First-principles data

Crystal & Space group & Theory & Remark & Result \\
\hline
CsKCoCl4 & P2_1/m, no. 11 & HSE06 & - & largest absolute integrated magnetization in any Co atomic sphere 2.57 μB \\
NaAg2AuCl8 & P2/m, no. 10 & HSE06 & - & largest absolute integrated magnetization in any Ag atomic sphere 0.41 μB; largest absolute integrated magnetization in any Cl atomic sphere 0.27 μB \\
Ba2CoNpO6 & Fm-3m & HSE06 & - & largest absolute integrated magnetization in any Co atomic sphere 2.60 μB; largest absolute integrated magnetization in any Np atomic sphere 1.17 μB \\
C14H8CuN8 & Cc, no. 9 & HSE06 & - & largest absolute integrated magnetization in any Cu atomic sphere 0.75 μB \\
C2H6NiO6 & P21/c & HSE06 & - & largest absolute integrated magnetization in any Ni atomic sphere 1.74 μB \\
CuMg30FeO32 & P4/mmm, no. 123 & HSE06 & - & largest absolute integrated magnetization in any Fe atomic sphere 3.37 μB; largest absolute integrated magnetization in any Cu atomic sphere 0.77 μB \\
Cu5SbCl12 & C2/m, no. 12 & HSE06 & - & largest absolute integrated magnetization in any Cu atomic sphere 0.66 μB; largest absolute integrated magnetization in any Cl atomic sphere 0.14 μB \\
NiZrBr6 & P-31m & HSE06 & - & largest absolute integrated magnetization in any Ni atomic sphere 1.62 μB \\
Cs2NiPuO6 & C2/m & HSE06 & - & largest absolute integrated magnetization in any Pu atomic sphere 1.40 μB; largest absolute integrated magnetization in any Ni atomic sphere 0.96 μB; largest absolute integrated magnetization in any O atomic sphere 0.15 μB \\
TlPdTc2O8 & P-1, no. 2 & HSE06 & - & largest absolute integrated magnetization in any Pd atomic sphere 0.51 μB \\
Cu3B7O13Br & F-43c, no. 219 & HSE06 & - & largest absolute integrated magnetization in any Cu atomic sphere 0.80 μB \\
LiBa4U3O12 & Im-3m, no. 229 & HSE06 & - & largest absolute integrated magnetization in any U atomic sphere 0.83 μB \\
Cu2Mn3Ti(PO4)6 & P1 & HSE06 & - & largest absolute integrated magnetization in any Mn atomic sphere 3.29 μB; largest absolute integrated magnetization in any Cu atomic sphere 0.81 μB \\
In2NbCl4F2 & C2/m, no. 12 & HSE06 & - & largest absolute integrated magnetization in any Nb atomic sphere 0.41 μB \\
TaNb3Se8 & Pm, no. 6 & HSE06 & - & largest absolute integrated magnetization in any Nb atomic sphere 0.63 μB; largest absolute integrated magnetization in any Ta atomic sphere 0.14 μB \\
Cu3Mn3Te2O16 & Cm, no. 8 & HSE06 & - & largest absolute integrated magnetization in any Mn atomic sphere 2.66 μB; largest absolute integrated magnetization in any Cu atomic sphere 1.04 μB; largest absolute integrated magnetization in any O atomic sphere 0.23 μB \\
LiRa3IrO6 & C2/c, no. 15 & HSE06 & - & largest absolute integrated magnetization in any Ir atomic sphere 0.89 μB; largest absolute integrated magnetization in any O atomic sphere 0.19 μB \\
Ta3S4 & C2/m, no. 12 & HSE06 & - & largest absolute integrated magnetization in any Ta atomic sphere 0.58 μB \\
La7ZnCl12 & R-3, no. 148 & HSE06 & HSE06 closes the semilocal gap, though in our runs on magnetic salts it nearly always widened so narrow a gap, so its electrons may have settled in another state & largest absolute integrated magnetization in any La atomic sphere 0.45 μB \\
TlMgTiBr6 & Cc, no. 9 & HSE06 & - & largest absolute integrated magnetization in any Ti atomic sphere 0.87 μB \\
NiClF3 & P1, no. 1 & HSE06 & - & largest absolute integrated magnetization in any Ni atomic sphere 1.66 μB; largest absolute integrated magnetization in any Cl atomic sphere 0.28 μB; largest absolute integrated magnetization in any F atomic sphere 0.16 μB \\
SrMn3(PO4)3 & Imma & HSE06 & - & largest absolute integrated magnetization in any Mn atomic sphere 4.25 μB \\
Sr2YCu3O7 & Pmmm, no. 47 & HSE06 & - & largest absolute integrated magnetization in any Cu atomic sphere 0.68 μB \\
K2HgZn3F12 & C2/m & HSE06 & - & largest absolute integrated magnetization in any Hg atomic sphere 0.32 μB; largest absolute integrated magnetization in any F atomic sphere 0.18 μB; largest absolute integrated magnetization in any Zn atomic sphere 0.14 μB \\
Sr4RuNbO8 & Cmmm, no. 65 & HSE06 & - & largest absolute integrated magnetization in any Ru atomic sphere 0.62 μB \\
MgFeGaO4 & Imma, no. 74 & HSE06 & - & largest absolute integrated magnetization in any Fe atomic sphere 4.07 μB; largest absolute integrated magnetization in any O atomic sphere 0.19 μB \\
Li5Mn3Fe2O10 & P-1 & HSE06 & - & largest absolute integrated magnetization in any Fe atomic sphere 3.93 μB; largest absolute integrated magnetization in any Mn atomic sphere 3.40 μB; largest absolute integrated magnetization in any O atomic sphere 0.10 μB \\
LiAg2CuCl6 & P1, no. 1 & HSE06 & - & largest absolute integrated magnetization in any Cu atomic sphere 0.66 μB; largest absolute integrated magnetization in any Ag atomic sphere 0.37 μB; largest absolute integrated magnetization in any Cl atomic sphere 0.14 μB \\
K3Tl3CrBr8 & C2/m & HSE06 & - & largest absolute integrated magnetization in any Cr atomic sphere 3.61 μB \\
NiRe2O8 & C2/m & HSE06 & - & largest absolute integrated magnetization in any Ni atomic sphere 1.74 μB \\
RbPt(PO4)2 & P-3, no. 147 & HSE06 & - & largest absolute integrated magnetization in any Pt atomic sphere 0.29 μB \\
NiSnF4 & P-1, no. 2 & HSE06 & - & largest absolute integrated magnetization in any Ni atomic sphere 1.76 μB \\